Computed values

EAM (force field) predicts that L10 FePt (P4/mmm) has a unit cell volume (2 atoms) of 25.69 Å³.

DFT (LDA) gives IF5 (Cmc21) a unit cell volume (Z = 4) of 335.0 Å³.

DFT (r2SCAN) gives hexagonal Mn3Ge (P6_3/mmc) a unit-cell volume of 109.3 Å³, a number of atoms in the cell of 8 and a volume per atom of 13.66 Å³.

DFT (PBEsol) gives Pd3In (P6_3/mmc) a unit-cell volume (Z = 2) of 125.3 Å³.

PET-OMat-S (machine-learned potential) predicts that Si2CGe (R3m) has a conventional cell volume (hexagonal axes, 12 atoms) of 192.8 Å³ and a volume per atom of 16.06 Å³.

DFT (r2SCAN) predicts that Sr2PtO4 (Cmmm) has a unit cell volume (Z = 2) of 235.4 Å³.

DFT (PBEsol) gives TaNb5CN5 (P3m1) a volume of the conventional unit cell of 127.3 Å³ and a number of atoms in the cell of 12.

EAM (force field) predicts that Co3Al (P-3m1) has a cell volume of 48.64 Å³, a number of formula units Z of 1 and a volume per atom of 12.16 Å³.

DFT (r2SCAN) predicts that Pb2Zn3S2Se3 (R3m) has a volume of the conventional unit cell (hexagonal axes) of 806.5 Å³ and a number of atoms in the cell of 30.

DFT (r2SCAN) predicts that Fe15Pt (Pm-3m) has a unit-cell volume (16 atoms) of 191.8 Å³.

MACE-MPA-0 (machine-learned potential) gives Lu4Sc2CoO12 (P1) a cell volume of 228.1 Å³ and a number of formula units Z of 1.

rev-vdW-DF2 gives Sr3PbS4 (Pmmm) a unit cell volume (8 atoms) of 216.1 Å³ and a volume per atom of 27.01 Å³.

r²SCAN+D3(BJ)-ATM predicts that In3Ga2AlP6 (C222) has a unit cell volume (Z = 2) of 544.3 Å³.

DFT (r2SCAN) gives MgAl2GeN4 (I-42m) a cell volume (Z = 2) of 176.6 Å³ and a volume per atom of 11.04 Å³.

vdW-DF-cx gives Rb3Rh2I9 (R-3c) a cell volume (hexagonal axes) of 3154 Å³, a number of atoms in the cell of 84 and a volume per atom of 37.55 Å³.

DFT (r2SCAN) predicts that Rh4SnSb3 (Pm) has a cell volume V of 148.1 Å³ and a number of atoms in the cell of 8.

r²SCAN+D3(BJ) gives In2SSe2 (P-3m1) a unit-cell volume (Z = 1) of 124.2 Å³ and a volume per atom of 24.83 Å³.

DFT (PBEsol) gives In5P2Sb3 (R3m) a unit cell volume (hexagonal axes) of 923.8 Å³, a number of formula units Z of 3 and a volume per atom of 30.79 Å³.

DFT (r2SCAN) predicts that BeSiSe3 (Cm) has a unit cell volume of 219.8 Å³ and a number of atoms in the cell of 10.

SCAN+rVV10 predicts that MgHfAu2 (Fm-3m) has a unit cell volume of 282.0 Å³ and a number of formula units Z of 4.

DFT (PBEsol) predicts that YSc3 (P6_3/mmc) has a volume of the unit cell of 203.9 Å³ and a number of formula units Z of 2.

r²SCAN+U gives TiOF (P4_12_12) a unit cell volume of 140.9 Å³, a number of atoms in the cell of 12 and a volume per atom of 11.74 Å³.

DFT (PBE) gives Cr7Hg4Zn2Al2 (Fd-3m) a unit cell volume (Z = 8) of 2029 Å³ and a volume per atom of 16.91 Å³.

r²SCAN+rVV10 gives Li2TaNbIr2Ga2 (R3m) a unit cell volume (hexagonal axes) of 341.3 Å³, a number of formula units Z of 3 and a volume per atom of 14.22 Å³.

SOGGA predicts that PdNiInSn (P4mm) has a unit cell volume (4 atoms) of 67.99 Å³ and a volume per atom of 17.00 Å³.

DFT (r2SCAN) gives LaAlF6 (R-3m) a unit-cell volume (hexagonal axes) of 276.5 Å³ and a number of atoms in the cell of 24.

r²SCAN+rVV10 gives RbSnGeSiP3 (Cmc21) a unit cell volume of 730.2 Å³ and a number of atoms in the cell of 28.

AM05 gives Rh2ZnIn (P4/mmm) a conventional cell volume (4 atoms) of 58.83 Å³.

PBE0 predicts that PbSn5Se6 (C2/m) has a volume of the unit cell (Z = 2) of 657.4 Å³.

DFT (r2SCAN) gives Mg3ZnGa12 (P4/mmm) a conventional cell volume (16 atoms) of 281.6 Å³.

BEEF-vdW predicts that orthorhombic Sb2Se3 (Pnma) has a unit cell volume (20 atoms) of 620.6 Å³.

rVV10 gives Al2TeSe (R3m) a unit-cell volume (hexagonal axes, 12 atoms) of 345.3 Å³.